DFT results

With r²SCAN+rVV10, we obtain for the 121Sb Mössbauer spectrum of beta-Sb2Te3 in C2/m a site-averaged isomer shift δ<sub>IS</sub> (rel. to InSb) of -5.11 mm/s.

With DFT-r2SCAN, we obtain for the 121Sb Mössbauer resonance in monoclinic IrSb<sub>2</sub> in P2<sub>1</sub>/c a site-averaged isomer shift δ<sub>IS</sub> (rel. to InSb) of 0.29 mm/s.

Calculations on the 121Sb Mössbauer resonance in monoclinic La<sub>4</sub>Sb<sub>2</sub>AsP in P2/m with r²SCAN+rVV10 yield a site-averaged isomer shift δ<sub>IS</sub> (rel. to InSb) of 0.99 mm/s.